SbBO$_{3}$ in R3
functional: DFT (PBE)
volumetric mass density: 1.75 g/cm³
E$_{compound}$ − E$_{competing}$ phases: 28 meV atom⁻¹
atomisation energy per atom: 5.49 eV/atom

CsHgSbSe3 in P21/c
functional: r2SCAN+rVV10
ΔE$_{f}$: -0.66 eV/atom